DFT results

According to DFT (r2SCAN), BiF$_{3}$ in Ama2, orthorhombic has a magnetic moment of 0.00 μB/formula unit.

According to vdW-DF3-opt2, Pb$_{2}$Cu$_{2}$Ca$_{3}$P$_{4}$ in P-3m1, trigonal has a magnetic moment of 0.00 μB/formula unit.

At the OFR2 level, Cr$_{2}$TiS$_{6}$ in C2/m, monoclinic (remark: another spin order may be lower) shows a magnetic moment of 4.44 μB/formula unit.

According to DFT (r2SCAN), MgCu$_{2}$SiSe$_{2}$S$_{2}$ in C2, monoclinic has a magnetic moment of 0.00 μB/formula unit.

According to r2SCAN0, GdBa$_{2}$SbO$_{6}$ double perovskite (remark: other calculations of this phase find no net moment) has a magnetic moment of 7.0 μB/formula unit.

At the DFT (r2SCAN) level, YW2Ga4 in I4/mmm shows a magnetic moment of 0.00 μB/formula unit.

At the SCAN level, Ti$_{2}$NiFeO$_{6}$ in R3, rhombohedral (remark: another spin order may be lower) shows a magnetic moment of 6.0 μB/formula unit.

At the HSEsol level, SbMnO$_{3}$ in I4mm, tetragonal shows a magnetic moment of 0.00 μB/formula unit.

At the DFT (r2SCAN) level, Mn$_{5}$Ge in Cmmm, orthorhombic (remark: the magnetic order is undecided) shows a magnetic moment of 2.40 μB/formula unit.

At the DFT-PBEsol level, MoBaAsO$_{6}$ in P312, trigonal shows a magnetic moment of 0.09 μB/formula unit.

According to DFT-PBEsol, Cd$_{5}$Ba in P6/mmm, hexagonal has a magnetic moment of 0.00 μB/formula unit.

At the r2SCAN+rVV10 level, MoGa$_{2}$Se$_{6}$ in P1, triclinic shows a magnetic moment of 0.07 μB/formula unit.

According to DFT (r2SCAN), TcLi$_{2}$N$_{3}$ in Cmc2$_{1}$, orthorhombic has a magnetic moment of 0.00 μB/formula unit.

According to r2SCAN+U, MnSe$_{2}$O$_{5}$ in C2/c, monoclinic has a magnetic moment of 0.00 μB/formula unit.

At the DFT (r2SCAN) level, trirutile CoSb$_{2}$O$_{6}$ shows a magnetic moment of 3.00 μB/formula unit.

At the r2SCAN+rVV10 level, MgHgSeS in R3m shows a magnetic moment of 0.00 μB/formula unit.

According to r2SCAN+U, Cu2FeScO4 in P-3m1 has a magnetic moment of 0.00 μB/formula unit.

At the r2SCAN+U level, CrW$_{7}$P$_{16}$O$_{56}$ in P-1, triclinic (remark: the magnetic order is undecided) shows a magnetic moment of 4.0 μB/formula unit.

According to DFT (r2SCAN), Al$_{4}$PbCaO$_{8}$ in P2$_{1}$, monoclinic has a magnetic moment of 0.00 μB/formula unit.

According to r2SCAN+rVV10, NpY$_{3}$Tl$_{3}$S$_{8}$ in R-3m, rhombohedral has a magnetic moment of 0.00 μB/formula unit.

At the r2SCAN+rVV10 level, Ba8NiPd2 in C2/m shows a magnetic moment of 0.41 μB/formula unit.

According to r2SCAN+U+rVV10, In4CrCl6 in P4/mnc has a magnetic moment of 0.00 μB/formula unit.

According to r2SCAN+rVV10, RbBi2CuTe2Se2 in Cmcm has a magnetic moment of 0.00 μB/formula unit.

At the r2SCAN+rVV10 level, In$_{2}$MgTe$_{4}$ in R-3m, rhombohedral shows a magnetic moment of 0.00 μB/formula unit.

At the DFT-PBEsol level, NiFeDySi$_{2}$ in I-4m2, tetragonal (remark: 4f moments left out) shows a magnetic moment of 0.00 μB/formula unit.

At the DFT (r2SCAN) level, Ga$_{2}$SrHBr$_{5}$ in P2$_{1}$2$_{1}$2$_{1}$, orthorhombic shows a magnetic moment of 0.00 μB/formula unit.

According to SCAN, VTl$_{2}$F$_{6}$ in Fm-3m, cubic (remark: another spin order may be lower) has a magnetic moment of 1.00 μB/formula unit.

At the DFT (r2SCAN) level, Ti$_{3}$InS$_{6}$ in P-31m, trigonal shows a magnetic moment of 0.00 μB/formula unit.

According to hybrid DFT (HSE06), Cr$_{5}$P$_{4}$O$_{16}$ in P-1, triclinic has a magnetic moment of 0.00 μB/formula unit.

According to DFT (r2SCAN), RhIrCr$_{2}$Zr$_{4}$ in P4/mmm, tetragonal (remark: another spin order may be lower) has a magnetic moment of 2.15 μB/formula unit.

According to optB88-vdW, Ca3TiCAs2 in P-6m2 (remark: not the ground state) has a magnetic moment of 1.18 μB/formula unit.

According to r2SCAN+rVV10, Mn$_{4}$Ca$_{2}$As$_{3}$P in P-3m1, trigonal has a magnetic moment of 0.00 μB/formula unit.